Formula  Space group  Functional  Plasma frequency [eV]  Rms Fermi velocity [×10⁵ m/s]  Resistivity times mean free path [×10⁻¹⁶ Ω m²]  Lowest plasma frequency [eV]  Highest plasma frequency [eV]  Resistivity times mean free path along best axis [×10⁻¹⁶ Ω m²]
SnLa₃S₂  Immm  r²SCAN+rVV10  3.15  5.33  27.4  2.79  3.42  25.2
AuRhNb₂  P4/mmm  r2SCAN  5.97  5.30  7.76  4.96  6.42  6.70
Pd₂LaSi  Pnma  r2SCAN  2.29  3.12  31.6  1.61  2.58  25.3
In₂Sc₁₃  P1̄  r2SCAN  1.22  1.25  44.5  1.13  1.31  38.5